Computed values

Q: What does r²SCAN give for TcC4N3 (R-3c)?
A: The cell volume (hexagonal axes) is 494.4 Å³ and the number of formula units Z is 6.